Computed values

vdW-DF-cx predicts that CdI2-type GeI2 [P-3m1] has a total magnetic moment per formula unit of 0.00 μB.
r2SCAN predicts that Cu<sub>2</sub>NiSnS<sub>4</sub> (copper nickel tin sulfide) [Fmm2, orthorhombic] has a total magnetic moment per formula unit of 0.00 μB.
PBE gives TiAu<sub>2</sub> intermetallic [I4/mmm, tetragonal] a total magnetic moment per formula unit of 0.42 μB.
r2SCAN+rVV10 gives Ba<sub>2</sub>Nd<sub>2</sub>Bi<sub>3</sub> intermetallic [R-3m, rhombohedral] (remark: 4f moments left out; the magnetic order is undecided) a total magnetic moment per formula unit of 1.00 μB.
HSE06 predicts that FeAg<sub>2</sub>Se<sub>2</sub>O<sub>6</sub> [R-3m, rhombohedral] (remark: not the ground state) has a total magnetic moment per formula unit of 4.00 μB.
r2SCAN+rVV10 predicts that orthorhombic Cu<sub>5</sub>CsS<sub>3</sub> has a total magnetic moment per formula unit of 0.00 μB.
r2SCAN+U predicts that potassium nickel oxide (K<sub>4</sub>Ni<sub>3</sub>O<sub>6</sub>) [P1, triclinic] has a total magnetic moment per formula unit of 0.00 μB.
r2SCAN gives strontium platinum germanide (SrPtGe<sub>3</sub>) [I4mm, tetragonal] a total magnetic moment per formula unit of 0.00 μB.
r2SCAN+U+rVV10 gives CrVO<sub>4</sub>H<sub>2</sub> [C2/m, monoclinic] a total magnetic moment per formula unit of 0.00 μB.
r2SCAN predicts that cesium beryllium niobium oxide (CsBeNbO<sub>4</sub>) [F-43m, cubic] has a total magnetic moment per formula unit of 0.00 μB.
PBE gives lithium aluminum boride (Li<sub>2</sub>Al<sub>3</sub>B<sub>10</sub>) [Cmmm, orthorhombic] a total magnetic moment per formula unit of 0.00 μB.
r2SCAN predicts that Y<sub>2</sub>La<sub>2</sub>Si<sub>2</sub>O [I4/mmm, tetragonal] has a total magnetic moment per formula unit of 1.5 μB.